Simulation summary

Crystal, Symmetry, Functional, Result
Ba₂Au₄Zn₃Al, "P-4m2, tetragonal", r²SCAN, shortest Au–Al bond length 2.65 angstrom; shortest Au–Zn bond length 2.65 angstrom; shortest Ba–Au bond length 3.42 angstrom
Zr₂Rh₃Si₄, "Cmce, orthorhombic", r²SCAN, shortest Rh–Si bond length 2.38 angstrom; shortest Zr–Si bond length 2.83 angstrom
Nb₁₀Ge₆C, "P-31m, trigonal", r²SCAN, shortest Nb–C bond length 2.24 angstrom; first-neighbor distance r(Nb–Nb) 2.65 angstrom; shortest Nb–Ge bond length 2.67 angstrom
CrSnSe₃, "P2₁/m, monoclinic", r²SCAN+rVV10, shortest Cr–Se bond length 2.54 angstrom; shortest Sn–Se bond length 2.64 angstrom
TmFe₆Ge₆, "Immm, orthorhombic", r²SCAN, shortest Fe–Ge bond length 2.48 angstrom; first-neighbor distance r(Ge–Ge) 2.52 angstrom; shortest Tm–Ge bond length 2.81 angstrom
Tl2NdPmSe4, P2/m, r²SCAN+rVV10, shortest Pm–Se bond length 2.94 angstrom; shortest Nd–Se bond length 2.96 angstrom; shortest Tl–Se bond length 3.30 angstrom
Y4AgAl12, Im-3m, r²SCAN, shortest Ag–Al bond length 2.62 angstrom; first-neighbor distance r(Al–Al) 2.76 angstrom; shortest Y–Al bond length 3.07 angstrom
Cs₂BiTe₃, "Cmcm, orthorhombic", r²SCAN+rVV10, shortest Bi–Te bond length 2.85 angstrom; shortest Cs–Te bond length 3.87 angstrom